DFT results

Task: estimate the r2SCAN+rVV10 result for the scandium titanium nitride ScTi$_2$N$_2$ (space group No. 71).
Answer: bulk modulus B$_0$ 185 GPa

Q: What does HSE06 give for a random alloy of La2Sn0.2Zr1.8O7 (space group Fd-3m)?
A: The theoretical SOC-corrected band gap is 5.67 eV and the theoretical smallest direct gap is 5.69 eV.

Task: estimate the r²SCAN result for Ca$_4$AsPO (space group No. 107).
Answer: shear modulus G 46.2 GPa, Young modulus 111 GPa, Poisson ratio 0.21, D$_{calc}$ 3.02 g/cm3, bulk modulus B 63.1 GPa and universal anisotropy factor A$_U$ 0.10

Q: What does r2SCAN shifted to the HSE06 gap give for 2-manganese tetraphosphide?
A: The theoretical offset of the absorption onset above the band gap is 0.39 eV, the absorption threshold for vertical transitions at α = 10 μm⁻¹ is 2.64 eV, the optical absorption coefficient for vertical transitions at a wavelength of 589 nm is 4.5 per μm and the ideal solar conversion efficiency of a 0.5 micron thick PV cell without phonon-assisted absorption is 18.8 %.

Task: estimate the r²SCAN result for nickel monoaluminide (NiAl) (space group No. 12) (remark: metallic, and in good metals electrons carry most of the heat).
Answer: ratio of bulk modulus to shear modulus 2.07, longitudinal speed of sound 6.83 km/s, shear-wave speed c$_s$ 3.70 km/s, mean sound velocity v$_m$ 4.13 km/s, Debye temperature 538 K and amorphous limit of the lattice thermal conductivity 1.5 W/(m·K)

Task: estimate the r²SCAN result for Ca$_6$RhAu$_2$ intermetallic (space group No. 189).
Answer: theoretical bandgap energy 0.00 eV

Q: What does r2SCAN with HSE06 band edges give for the Ca self-interstitial in K2NiF4-type dicalcium silicate (space group No. 139) (remark: further charges may be stable)?
A: The (2+/+) charge transition level above the VBM is 5.16 eV, the (2+/+) charge transition level below the CBM is 0.97 eV, the (+/0) charge transition level above the VBM is 5.64 eV and the (+/0) charge transition level below the CBM is 0.49 eV.

Task: estimate the LDA result for strontium hexafluorogermanate (SrGeF$_6$) (space group No. 148) (remark: doubtful: it relaxed to a cell whose proportions differ from the given one's by over 8%).
Answer: C$_{13}$ 36.63 GPa, C$_{33}$ 68.16 GPa, C$_{44}$ 24.75 GPa, VRH Poisson's ratio 0.391, polycrystalline longitudinal sound velocity 3.886 km/s and transverse acoustic velocity v$_T$ in polycrystalline form 1.646 km/s